First-principles data

Crystal; Space group; System; Theory; Remark; Result
V₃B₄; Immm; XPS B 1s signal, reference: ZrB2, in space group 191; r²SCAN; -; "binding energy from the Fermi level 187.67 eV; binding energy shift -0.23 eV; initial state part of the shift -0.16 eV; screening part of the shift -0.07 eV"
LaSn; Cmcm; -; r²SCAN; -; "electrons per atom (filled shells, La 5d) 2.2; band centre from the Fermi level (filled shells, La 5d) -1.70 eV; electrons per atom (filled shells, La 4f) 0.1; band centre from the Fermi level (filled shells, La 4f) -1.34 eV; electrons per atom (filled shells, Sn 5s) 1.4; band centre from the Fermi level (filled shells, Sn 5s) -7.28 eV"
Pd3InSn2; P-6m2; at 2 GPa; r²SCAN; -; volume 20.2 Å³/atom
a-Sn₀.₃₁Zn₀.₃Mg₀.₂₄Ga₀.₁₅Ox; -; -; r²SCAN+rVV10; a learned potential made the glass; "harmonic heat capacity (500 K) 0.563 J/(g K); harmonic heat capacity (600 K) 0.581 J/(g K)"